Computed values

cubic InSbTi6 in Pm-3, #200
functional: r²SCAN
unit cell volume: 146.0 Å³
number of atoms in the cell: 8

monoclinic Ag2Ca6P in P21/c, #14
functional: r²SCAN
unit cell volume (18 atoms): 582.3 Å³
volume per atom: 32.35 Å³

InGa2P3 in P3m1
functional: PBE+D3(BJ)
unit cell volume (Z = 1): 132.5 Å³

hexagonal BaLaZn4 in P6/mmm, #191
functional: GGA-PBEsol
unit cell volume: 145.3 Å³
number of atoms in the cell: 6

Cs2PtF6 in Fm-3m
functional: GGA-PBEsol
unit cell volume (36 atoms): 721.5 Å³

orthorhombic Na3OS3V in Cmc21, #36
functional: r²SCAN
unit cell volume: 672.6 Å³
number of atoms in the cell: 32

tetragonal AuFRaS in P4/nmm, #129
functional: MS-PBEl
unit cell volume: 178.1 Å³
number of atoms in the cell: 8

MoRuSi in Pnma
functional: HISS
unit cell volume: 162.9 Å³
number of formula units Z: 4

La3ZnO in Imma
functional: r²SCAN
unit cell volume (20 atoms): 504.2 Å³

Ru10SiGe in C2/m
functional: PET-MAD-S 1.6 (machine-learned potential)
unit cell volume (24 atoms): 326.1 Å³

Ga5P4Sb in I-4
functional: PET-OMAD-S+D3(BJ) (machine-learned potential)
unit cell volume: 416.8 Å³
number of atoms in the cell: 20
volume per atom: 20.84 Å³

monoclinic Ba2BrI3 in C2/m, #12
functional: r2SCAN+rVV10
unit cell volume: 1123 Å³
number of formula units Z: 4